Computed values

r²SCAN predicts that Ba8Sr6Pt [R-3] has a magnetic polarization J of 0.017 T and a spin polarization of the density of states at the Fermi level of 20 %. r²SCAN predicts that Cs2Cu3ZrF12 [R-3m] has a magnetic polarization J of 0.039 T.